First-principles data

When hexagonal RhBe2 [P-62m, #189] is calculated with r²SCAN, the cell volume is 94.05 Å³ and the number of formula units Z is 3.
We ran HSE06+D3 on Cd7(SH)S6Cl [P21/m] and found that its unit-cell volume (32 atoms) is 760.3 Å³.
We ran PBEsol on monoclinic Li2SiGeTa2O10 [C2, #5] and found that its unit-cell volume is 394.0 Å³ and its number of atoms in the cell is 32.
When Hf5TiSi4 [P4/m] is calculated with SOGGA, the unit cell volume is 170.9 Å³ and the number of formula units Z is 1.
When orthorhombic PdGe is calculated with revPBE+D3, the volume of the conventional unit cell (Z = 4) is 125.1 Å³ and the volume per atom is 15.64 Å³.
We ran r²SCAN on Ba2La2NiAs4 [P21/m] and found that its unit cell volume (72 atoms) is 2154 Å³.
We ran r2SCAN+rVV10 on rhombohedral In2HfI6 [R-3, #148] and found that its volume of the conventional unit cell (hexagonal axes) is 1074 Å³ and its number of atoms in the cell is 27.
We ran r²SCAN on monoclinic Ba2Ca2Zn2AsPBi2 [Cm, #8] and found that its unit-cell volume is 590.3 Å³ and its number of atoms in the cell is 20.
We ran vdW-DF-cx on hexagonal ZnSnN2 [P-6m2, #187] and found that its unit cell volume (4 atoms) is 60.00 Å³.
We ran r²SCAN on orthorhombic BaSr3Ti4O12 [Amm2, #38] and found that its unit-cell volume (40 atoms) is 489.1 Å³.
When Ni2CoSbO6 [P1] is calculated with r2SCAN+U, the conventional cell volume (10 atoms) is 103.8 Å³.
We ran LDA on orthorhombic Ag6InSn [Pmm2, #25] and found that its unit-cell volume is 144.0 Å³, its number of formula units Z is 1 and its volume per atom is 18.00 Å³.
We ran PET-OMAD-S+D3(BJ) (machine-learned potential) on tetragonal In2GaAl3As6 [P-4m2, #115] and found that its unit cell volume is 285.6 Å³ and its number of atoms in the cell is 12.
When tetragonal Ba4CoO5 [P4mm, #99] is calculated with r2SCAN+U, the conventional cell volume (Z = 4) is 753.6 Å³.
We ran PET-MAD-S 1.6 (machine-learned potential) on orthorhombic Y2Sc2BiSe3 [Cmmm, #65] and found that its unit cell volume (Z = 2) is 382.5 Å³.
We ran r²SCAN on ZrNiSn half-Heusler and found that its unit cell volume (Z = 4) is 228.6 Å³.